crystal  symmetry  functional  remark  result
La2Te4SO14  #2  r²SCAN  -  average electron effective mass 2.00 m₀
Ti4VN4  #87  PBEsol+DMFT at 600 K, paramagnetic  with its metals' d counts shifted unequally  DMFT mass enhancement 1.58; DMFT electronic specific heat coefficient per formula unit 24.6 mJ/(mol K²)
BaCuScS3  Cmcm  r²SCAN with spin–orbit coupling  The undoped crystal's own electrons and holes change the coefficient by 10 μV/K or more up to 10¹⁸ per cm³ at 900 K, and the second set's often at heavier doping and lower temperature too. Those values hang on the gap, and on giving electrons and holes the same relaxation time. r2SCAN usually makes a gap too narrow. HSE06 gives these bands a gap of 1.76 eV  S_undoped(600 K) with DOS scattering -386 μV/K; S_undoped(900 K) with DOS scattering -364 μV/K
CaMg4V3O12  #9  r²SCAN+U  -  net magnetization 0.051 T